Computed values

compound; space group; functional; remark; result
VMn2OF5; Pmn21; r2SCAN+U; the magnetic order is undecided; magnetic moment per formula unit 2.00 μB
FeAuOS; Cmme; PBE; -; magnetic moment per formula unit 0.00 μB
Eu3HgO; Pm-3m; r2SCAN+rVV10; -; net moment per formula unit 22.5 μB
PtRh2Cr; I-4m2; r2SCAN; -; net magnetic moment 0.00 μB/formula unit
chalcopyrite ZnGeP2; I-42d; r2SCAN+rVV10; -; total magnetic moment per formula unit 0.00 μB
K2NiAs2; Cmcm; r2SCAN+rVV10; -; magnetic moment 0.00 μB/formula unit
Ta4N5; I4/m; r2SCAN; -; magnetic moment 0.00 μB per formula unit
CsCl-type AlFe; -; AM05; other calculations of this phase find no net moment; net moment 0.72 μB/formula unit
YNaCs2Br6; I4/m; r2SCAN; -; total spin moment 0.00 μB/formula unit
CoBeB; Pna21; r2SCAN; -; magnetic moment 0.00 μB per formula unit
Fe6IrAl; R-3m; HSE12; another spin order may be lower; magnetic moment 18.91 μB per formula unit
TlNaI2; I4/mcm; LDA; -; magnetic moment per formula unit 0.00 μB
Mn2Fr2BrCl5; Amm2; RS-DDH; not the ground state; magnetic moment per formula unit 10.0 μB
BeB12H12; P42/m; r2SCAN; -; net magnetic moment 0.00 μB/formula unit
Ti2Sc2LiN5; P41; r2SCAN; -; total spin moment per formula unit 0.00 μB
Rh3Co7; Amm2; GAM; another spin order may be lower; total magnetic moment 15.37 μB/formula unit